Calculated properties

formula & space group & case & functional & result \\
\hline
La3Ga4Al4 & Immm & - & r2SCAN & mean Bader charge (La) 1.38 e; mean Bader charge (Ga) -1.78 e; mean Bader charge (Al) 0.74 e \\
Mn3Al2Hf & P4/mmm, tetragonal & +1.8% shear, axes [100] and [001] & TASK & magnetic moment 1.66 μB per atom \\
AlHf7C2N2 & Pmm2, orthorhombic & - & r2SCAN & formation energy -0.94 eV per atom \\
CuKSe2 & Pmmm, orthorhombic & (021)-oriented surface & r2SCAN+rVV10 & surface energy 0.33 J/m² \\